compound	symmetry	functional	density of states at the Fermi level with spin-orbit coupling [per eV per atom]	cohesive energy per atom with spin-orbit coupling (SOC) [eV atom⁻¹]
Hf5Co4Zn	No. 123	r2SCAN	0.39	5.39